Calculated properties

MnPt8 (I4/mmm) (+4.5% shear strain between [100] and [001]) was studied in HISS, where its DOS within ~0.2 eV of E_F equals 0.415 states/eV per atom, its spin polarization P close to the Fermi level equals -14.89 % and its largest local magnetic moment (spin contribution) equals 4.381 μB.
Within r2SCAN, GaNi8Co12Mg2B6 (Fm-3m, cubic) is found to have a formation enthalpy of -0.20 eV/atom.
CuGaCr4S8 (F-43m) (at 300 K) was studied in r2SCAN, where its third- to second-order force ratio F_3/F_2 in percent at classical thermal displacements equals 16, its % of heat-carrying phonon scattering from 4ph processes equals 6 and its coherences' conductivity κ_C as a percentage of total lattice thermal conductivity equals 1.
ZrHfCSb (P6_3mc, hexagonal) was studied in HSE06, where its DOS within ~0.2 eV of E_F equals 0.392 states/eV per atom.
SnCdSCl2 (Cmcm, orthorhombic) was studied in LDA, where its directional harmonic mean hole mass ⟨1/m_h*⟩⁻¹ equals 1.562 m_e.
Ga2MgBiO6 (C2/c, monoclinic) was studied in r2SCAN, where its electron DOS effective mass equals 1.1 m_e, its effective conduction band density of states (300 K) equals 3e+19 per cm³, its energy offset of the next same-spin conduction band equals 0.31 eV, its hole effective mass equals 7.0 m_e, its valence band DOS mass equals 6.8 m_e and its N_v at room temperature equals 4.5e+20 per cm³.
Within HSE06, F on S's site in AsSF (P21/m) is found to have a (+/0) charge transition level above the VBM of 0.79 eV, a donor ionization energy (+/0) of 2.66 eV, an acceptor ionization energy (0/−) of 2.23 eV and a (0/−) charge transition level below the CBM of 1.22 eV.
Within r2SCAN+rVV10, CuHg2GaSe4 (I-4) is found to have a d_NN(Cu–Se) of 2.39 Å, a d_NN(Ga–Se) of 2.42 Å and a d_NN(Hg–Se) of 2.66 Å.
Within r2SCAN+rVV10, YbRbS2 (R-3m, rhombohedral) is found to have a L* of 43, a CIELAB red-green coordinate a* of 2, a colour coordinate b* of -10 and a chroma in the CIE L*a*b* colour space of 10.
Within r2SCAN+rVV10, SnBa2Te2S2 (P2_1/m, monoclinic) is found to have a Ba RMS displacement per axis at 298 K of 0.122 Å, a Sn RMS displacement per axis at 298 K of 0.110 Å, a Te RMS displacement per axis at 298 K of 0.143 Å and a S RMS displacement per axis at 298 K of 0.118 Å.
In on Al's site in Cu2InAlSe4 (I-42m) (in the growth that favours it most) was studied in r2SCAN with HSE06 band edges, where its defect formation energy of the 0 charge state for E_F at the valence band edge equals 0.08 eV.
Within r2SCAN+U, NaMoS2O8 (P-3, trigonal) is found to have a d_NN(S–O) of 1.44 Å, a d_NN(Mo–O) of 2.11 Å and a d_NN(Na–O) of 2.84 Å.
Within SevenNet-l3i5 (machine-learned potential), Cu substituting for Co in Co2Al3 (I4/mmm) (1 in 10) is found to have an energy of substitution of 1.08 eV.
Within r2SCAN+U shifted to the HSE06 gap, SrCr2O4 (Pnma) is found to have a n (E ∥ a, λ = 589 nm) of 2.13, a real part of the refractive index for E ∥ b at 589 nm of 2.18 and an index of refraction for c-polarized light (589 nm) of 2.15.
Within HSE06, cubic perovskite FeBaO3 is found to have a calculated band-gap energy of 0.00 eV.
Within HSE06 + spin-orbit coupling, CaIn2As2 (R-3m) is found to have an a-axis Seebeck coefficient α_a (undoped, T = 300 K) of -642 μV K⁻¹, an a-axis Seebeck coefficient α_a (undoped, T = 600 K) of -357 μV K⁻¹, an a-axis Seebeck coefficient α_a (undoped, T = 900 K) of -263 μV K⁻¹ and an intrinsic c-axis thermopower at 900 K of 91 μV K⁻¹.
NiMn3Cr2(PO4)6 (P1) was studied in r2SCAN+U, where its second-order elastic constant C45 equals -3.8 GPa, its second-order elastic constant C46 equals 11.7 GPa and its second-order elastic constant C56 equals 6.9 GPa.
In2AsSe (P4/mmm, tetragonal) was studied in r2SCAN, where its ε_1 at 633 nm equals 7.7 and its dielectric loss factor ε″ at 633 nm wavelength equals 12.
Electrons in Y3TaO7 (P-1) was studied in r2SCAN + spin-orbit coupling, where its (S²σ/τ)_max at room temperature equals 10 ×10¹⁰ W/(m K² s), its (S²σ/τ)_max at T = 600 K equals 19 ×10¹⁰ W/(m K² s) and its (S²σ/τ)_max at T = 900 K equals 24 ×10¹⁰ W/(m K² s).
Within r2SCAN, a Ba atom occupying a Sr lattice site in PdCoSr2N (P4/mmm, tetragonal) (1/12 substitution) is found to have an a-axis length of 5.408 Å, a lattice parameter c of 3.487 Å, an average distance from the dopant site to its 2 nearest neighbors of 2.795 Å and a ΔV_atom/V_atom of 1.156 %.
Within PET-OMat-S (machine-learned potential), PtK2I3Br (Amm2, orthorhombic) is found to have a formation enthalpy of -1.08 eV/atom.
Within r2SCAN with HSE06 band edges, Te on Zn's site in Ca3Zn3Te2O12 (Ia-3d) (in the growth that favours it most) (remark: further charges may be stable) is found to have an E_form (E_F at midgap) of 1.77 eV.
Within r2SCAN, tungstic oxide (P2_12_12_1, orthorhombic) is found to have a Pugh's ductility index (B/G) of 0.83, a speed of sound (longitudinal) of 3.92 km s⁻¹, a transverse speed of sound of 2.66 km s⁻¹, a v_m of 2.90 km s⁻¹, a Debye temperature θ_D of 365 K and a κ_min of 0.92 W/mK. Experiment gives WO3 (phase not stated) a Debye temperature of 380 K (1 to 55 K, calorimetric, heat capacity).
Within r2SCAN+rVV10, InP2S6 (R3) (at 600 K) is found to have a third- to second-order force ratio F_3/F_2 in percent at classical thermal displacements of 27, a % of heat-carrying phonon scattering from 4ph processes of 12 and a coherences' conductivity κ_C as a percentage of total lattice thermal conductivity of 12.
hafnium pyroarsenate (P2_1/c, monoclinic) was studied in r2SCAN, where its d_NN(As–O) equals 1.66 Å and its d_NN(Hf–O) equals 2.04 Å.
Within TPSSh, Cd6Te5Se (Cm, monoclinic) (biaxially strained by +0.75% in the (010) plane) is found to have a calculated E_g (direct) of 1.207 eV.
Within r2SCAN, IrNi2Ta2 (P4/mbm, tetragonal) is found to have a density of states at the Fermi energy including spin-orbit interaction of 0.33 per eV per atom and an atomisation energy per atom including spin-orbit effects of 6.58 eV/atom.
Within r2SCAN, Zr2Ni9Ge (P4/mmm) is found to have a R(450 nm) of 55 %, a R(550 nm) of 57 %, a R(633 nm) of 66 % and a R(650 nm) of 66 %.
C4H6CdClN2O4P (P-1, triclinic) was studied in r2SCAN+rVV10, where its second-order elastic constant C45 equals -2.2 GPa, its second-order elastic constant C46 equals 4.8 GPa and its second-order elastic constant C56 equals -2.0 GPa.
Within r2SCAN, ordered Pd2Sn0.5Si0.5 (Pnma, orthorhombic) is found to have a density of states at the Fermi energy including spin-orbit interaction of 0.20 per eV per atom.
HNO3 (P2_1/c, monoclinic) was studied in r2SCAN+rVV10, where its N 2p orbital occupancy per atom equals 1.9, its nitrogen 2p band centre (filled states only, valence band top at zero) equals -7.43 eV, its H 1s orbital occupancy per atom equals 0.4, its hydrogen 1s band centre (filled states only, valence band top at zero) equals -8.56 eV, its O 2p orbital occupancy per atom equals 4.4 and its oxygen 2p band centre (filled states only, valence band top at zero) equals -3.11 eV.
Within r2SCAN, InScSr3Sb4 (Cm, monoclinic) is found to have a net magnetic moment μ of 0.00 μB per atom.